Calculated properties

Compound; Space group; Method; Electronic specific heat coefficient [mJ/(mol K²)]
tetragonal MgTaRu2; P4/mmm; PBEsol+DMFT; 5.128